Computed values

formula; space group; method; result
Ca6MnN5; P63/mcm; DFT-HSE06; calculated lowest direct bandgap 2.37 eV
TlFeI3; Pnma; DFT-HSE06; "calculated lowest direct bandgap 3.10 eV; calculated band gap including spin-orbit coupling 2.52 eV"